{"compound": "BaP", "space_group": "C2/m", "method": "PBEsol", "wavenumber of the lowest-lying optical phonon at the Brillouin zone centre (negative if imaginary) [cm^-1]": 80.05, "αV/3 (300 K) [ppm/K]": 15.24, "average Grüneisen parameter at 300 K": 1.331, "heat capacity Cp at 300 K [J/(mol K)]": 48.10, "S at 298.15 K [J/(mol K)]": 77.38}
{"compound": "Mg5S4Se", "space_group": "I4/mmm", "method": "PET-OMAD-S (machine-learned potential)", "wavenumber of the lowest-lying optical phonon at the Brillouin zone centre (negative if imaginary) [cm^-1]": 74.72, "αV/3 (300 K) [ppm/K]": 15.26, "average Grüneisen parameter at 300 K": 1.537, "heat capacity Cp at 300 K [J/(mol K)]": 233.5, "S at 298.15 K [J/(mol K)]": 284.3}
{"compound": "tetragonal barium hafnium nitride (BaHfN2)", "space_group": "P4/nmm", "method": "r2SCAN", "wavenumber of the lowest-lying optical phonon at the Brillouin zone centre (negative if imaginary) [cm^-1]": 71.87, "αV/3 (300 K) [ppm/K]": 7.213, "average Grüneisen parameter at 300 K": 1.261, "heat capacity Cp at 300 K [J/(mol K)]": 82.60, "S at 298.15 K [J/(mol K)]": 106.36}
{"compound": "AgCu2Pt", "space_group": "P-6m2", "method": "PBEsol", "wavenumber of the lowest-lying optical phonon at the Brillouin zone centre (negative if imaginary) [cm^-1]": 53.96, "αV/3 (300 K) [ppm/K]": 13.15, "in-plane (⊥ c) coefficient of linear thermal expansion at 300 K [ppm/K]": 11.53, "c-axis coefficient of thermal expansion (CTE) at 300 K [ppm/K]": 16.38, "average Grüneisen parameter at 300 K": 2.377, "heat capacity Cp at 300 K [J/(mol K)]": 99.44}
{"compound": "cubic intermetallic TiRuRhAl", "space_group": "F-43m", "method": "PET-OMAD-S (machine-learned potential)", "wavenumber of the lowest-lying optical phonon at the Brillouin zone centre (negative if imaginary) [cm^-1]": 228.2, "αV/3 (300 K) [ppm/K]": 7.833, "average Grüneisen parameter at 300 K": 1.772, "heat capacity Cp at 300 K [J/(mol K)]": 90.56, "S at 298.15 K [J/(mol K)]": 99.48}
{"compound": "tetragonal Zr2N2O", "space_group": "I4/mmm", "method": "PET-OMAD-S (machine-learned potential)", "wavenumber of the lowest-lying optical phonon at the Brillouin zone centre (negative if imaginary) [cm^-1]": 168.1, "αV/3 (300 K) [ppm/K]": 0.607, "average Grüneisen parameter at 300 K": 0.154, "heat capacity Cp at 300 K [J/(mol K)]": 94.05, "S at 298.15 K [J/(mol K)]": 95.95}
{"compound": "tetragonal In4C2SSe", "space_group": "I-4", "method": "PBEsol", "wavenumber of the lowest-lying optical phonon at the Brillouin zone centre (negative if imaginary) [cm^-1]": 64.87, "αV/3 (300 K) [ppm/K]": 5.417, "average Grüneisen parameter at 300 K": 0.795, "heat capacity Cp at 300 K [J/(mol K)]": 171.52, "S at 298.15 K [J/(mol K)]": 241.68}
{"compound": "cubic barium bismuth oxide (Ba3BiO)", "space_group": "Pm-3m", "method": "PET-OMAD-S (machine-learned potential)", "wavenumber of the lowest-lying optical phonon at the Brillouin zone centre (negative if imaginary) [cm^-1]": 59.36, "αV/3 (300 K) [ppm/K]": 19.73, "average Grüneisen parameter at 300 K": 1.767, "heat capacity Cp at 300 K [J/(mol K)]": 124.90, "S at 298.15 K [J/(mol K)]": 240.80}